Computed values

When p-type carriers in C₄H₅AgN₄S₂ (space group P1̄, no. 2) is calculated with r2SCAN + SOC (remark: The holes are so heavy that they may hop rather than move in bands, which the calculation assumes), the Seebeck coefficient at 900 K (doping 1e+18 per cm³) is 745 μV/K, the Seebeck coefficient at 900 K (doping 1e+19 per cm³) is 546 μV/K, the Seebeck coefficient at 900 K (doping 1e+20 per cm³) is 347 μV/K and the Seebeck coefficient at 900 K (doping 1e+21 per cm³) is 145 μV/K.

We ran HSE06 hybrid DFT on Ir5Pt3 (space group P4/mmm) and found that its lowest optical phonon at the zone centre (negative if imaginary) is 49.30 cm⁻¹.

When KIn₂Br₃ (space group I4/mmm, no. 139) is calculated with r2SCAN+rVV10, the electron density of states mass is 0.93 m_e, the effective density of conduction states at 300 K is 2.3e+19 per cm³, the distance to the next conduction band is 0.06 eV, the hole mass is 0.44 m_e, the hole density of states mass is 1.6 m_e and the effective density of valence states at 300 K is 5e+19 per cm³.

When Zn₅In₂S₈ (space group I4̄m2, no. 119) is calculated with r2SCAN meta-GGA, the electron density of states mass is 0.20 m_e, the effective density of conduction states at 300 K is 2.3e+18 per cm³, the distance to the next conduction band is 0.48 eV, the hole mass is 1.2 m_e, the hole density of states mass is 1.6 m_e and the effective density of valence states at 300 K is 5.1e+19 per cm³.